Calculated properties

crystal, space group, method, result
SrPdScSe3, Cmcm, DFT (r2SCAN), ρλ along the worst axis 117 ×10⁻¹⁶ Ω m²
LaRu2Zn3, P6/mmm, DFT (r2SCAN), ρλ along the worst axis 25.9 ×10⁻¹⁶ Ω m²
ScAu2Al2, P4/nmm, DFT (r2SCAN), ρλ along the worst axis 15.3 ×10⁻¹⁶ Ω m²
Ta3Mo2Ir, P4/mmm, DFT (r2SCAN), ρλ along the worst axis 16.0 ×10⁻¹⁶ Ω m²
PuIr2Si2, P4/nmm, DFT (r2SCAN), ρλ along the worst axis 36.7 ×10⁻¹⁶ Ω m²
CaCu2Al2, I4/mmm, DFT (r2SCAN), ρλ along the worst axis 12.8 ×10⁻¹⁶ Ω m²
Ba3Sc2NbO9, P-3m1, DFT (r2SCAN), ρλ along the worst axis 191 ×10⁻¹⁶ Ω m²; transport spin polarization Pt -100 %
TiNb14Al, P4/mmm, DFT (r2SCAN), ρλ along the worst axis 7.36 ×10⁻¹⁶ Ω m²